Calculated properties

KPtAu (Cmcm); r2SCAN; density 11.37 g/cm³; energy above competing phases 33 meV/atom; cohesive energy 3.59 eV/atom; states at Fermi level 0.24 per eV per atom